DFT results

Compound & Space group & Method & Remark & Net moment [μB/atom] \\
\hline
CuAu2PO4 & P1 & DFT-HSE06 & - & 0.00 \\
rhombohedral Co4GaMn2 & R-3m & DFT-r2SCAN & the magnetic order is undecided & 1.63 \\
tetragonal AcF8Li2Pu & I-4 & DFT-r2SCAN & - & 0.42 \\
trigonal AsKSn & P-3m1 & r²SCAN+rVV10 & - & 0.00 \\